InGaIrO6 (#163) | r²SCAN | mean local plus induced spin moment per Ir atom: 2.64 μ_B